When PtIn3 (Cmcm) is calculated with r2SCAN, the imaginary part of the interband dielectric function at 3 eV is 13 and the imaginary part of the interband dielectric function at 5 eV is 6.2.